Computed values

At the HSE06 level, a (010)-oriented film of Al3CuRu2 (about 12 Å thick ({110} on the underlying cubic axes), with Co for the outermost Ru) shows a calculated Eg of 0.0 eV.